First-principles data

With at 1064 nm, r2SCAN carried to HSE06's gap by Miller's rule, we obtain for Mg3Ga2Si3N8 (P-4) (wavelength: 1064) a maximum phase-matched d_eff at 1064 nm of 0.00 pm/V, a NLO FOM d²/n³ (phase-matched, 1064 nm) of 0.00 pm²/V², an orientationally averaged second-order non-linear coefficient d for a 1064 nm pump of 1.26 pm/V and a maximum second-order NLO coefficient d with the second harmonic co-polarized with the 1064 nm pump of 1.72 pm/V.
Calculations on K2SiOTe2 (P2_1) (wavelength: 1064) with at 1064 nm, r2SCAN carried to HSE06's gap by Miller's rule yield a maximum phase-matched d_eff at 1064 nm of 1.89 pm/V, a NLO FOM d²/n³ (phase-matched, 1064 nm) of 0.54 pm²/V², an orientationally averaged second-order non-linear coefficient d for a 1064 nm pump of 1.65 pm/V and a maximum second-order NLO coefficient d with the second harmonic co-polarized with the 1064 nm pump of 2.65 pm/V.
With at 1064 nm, r2SCAN carried to HSE06's gap by Miller's rule, we obtain for CaMgSi2N4 (I-4) (wavelength: 1064) a maximum phase-matched d_eff at 1064 nm of 0.00 pm/V, a NLO FOM d²/n³ (phase-matched, 1064 nm) of 0.00 pm²/V², an orientationally averaged second-order non-linear coefficient d for a 1064 nm pump of 1.96 pm/V and a maximum second-order NLO coefficient d with the second harmonic co-polarized with the 1064 nm pump of 2.67 pm/V.